According to r2SCAN+rVV10, ordered Zr0.5Ti0.5Se2 (P2/m) has a net magnetic moment μ of 0.00 Bohr magnetons per atom.
According to DFT-r2SCAN, Li2SrSiO4 (P3121) has a net magnetic moment μ of 0.00 Bohr magnetons per atom.